Calculated properties

SiSe (F-43m); BEEF-vdW; unit-cell volume (Z = 4) 236.3 Å³
scandium bismuth selenide (Sc<sub>4</sub>BiSe<sub>3</sub>) (Pmmm, no. 47); DFT-HSE06; unit cell volume (8 atoms) 174.8 Å³
NiAs-type cobalt(II) sulfide; DFT-r2SCAN; cell volume V (Z = 2) 49.30 Å³
YTiCu intermetallic (P4/nmm, no. 129); DFT-PBEsol; unit cell volume 117.3 Å³; number of atoms in the cell 6
copper germanium telluride (Cu<sub>2</sub>GeTe<sub>3</sub>) (Imm2, no. 44); DFT-PBEsol; unit-cell volume (Z = 2) 314.0 Å³; volume per atom 26.17 Å³
yttrium scandium nitride (YSc<sub>4</sub>N<sub>5</sub>) (R-3m, no. 166); PET-OMAD-S (machine-learned potential); unit cell volume (hexagonal axes) 352.5 Å³; number of formula units Z 3
Cd<sub>7</sub>Pb intermetallic (P4/mmm, no. 123); DFT-PBE; unit cell volume 185.3 Å³; number of atoms in the cell 8
indium tin telluride (InSn<sub>3</sub>Te<sub>4</sub>) (P4/mmm, no. 123); DFT-r2SCAN; unit cell volume (8 atoms) 254.7 Å³
BaMg<sub>2</sub> intermetallic (P6<sub>3</sub>/mmc, no. 194); MACE-MPA-0 (machine-learned potential); unit cell volume 404.5 Å³; number of formula units Z 4
Co<sub>4</sub>TeO<sub>8</sub> (P-1, no. 2); r2SCAN+U; unit-cell volume 301.3 Å³; number of formula units Z 2
antifluorite potassium oxide; vdW-DF2; cell volume V (12 atoms) 277.1 Å³; volume per atom 23.09 Å³
magnesium copper zirconium telluride (MgCu<sub>2</sub>ZrTe<sub>4</sub>) (I-42m, no. 121); DFT-HSE06; cell volume V (Z = 2) 487.2 Å³
Ge<sub>5</sub>C (I-4m2, no. 119); GFN1-xTB (tight binding); cell volume V (Z = 2) 242.7 Å³
CsRb2AsF6 (P21/c); DFT-r2SCAN; unit-cell volume (Z = 2) 418.0 Å³
hcp Al (P63/mmc); EAM (force field); cell volume V (2 atoms) 34.11 Å³
Mo<sub>2</sub>Zr<sub>2</sub>S<sub>5</sub>Te<sub>3</sub> (P3m1, no. 156); rVV10; volume of the unit cell 280.1 Å³; number of formula units Z 1; volume per atom 23.34 Å³